Simulation summary

When C9H15NO3 (P2_1) is calculated with r2SCAN+rVV10, the mean Bader charge (C) is 0.38 e, the mean Bader charge (H) is 0.08 e, the mean Bader charge (O) is -1.13 e and the mean Bader charge (N) is -1.24 e. When Cu5ZnSi (Cmcm) is calculated with r²SCAN, the mean Bader charge (Cu) is -0.06 e, the mean Bader charge (Zn) is 0.25 e and the mean Bader charge (Si) is 0.08 e. We ran r²SCAN on BaSr2In2 (P4/mbm) and found that its mean Bader charge (Ba) is 0.69 e, its mean Bader charge (Sr) is 1.27 e and its mean Bader charge (In) is -1.61 e. When Sr2CaSnH2 (Cmcm) is calculated with r2SCAN+rVV10, the mean Bader charge (Sr) is 1.34 e, the mean Bader charge (Ca) is 1.40 e, the mean Bader charge (Sn) is -2.49 e and the mean Bader charge (H) is -0.79 e.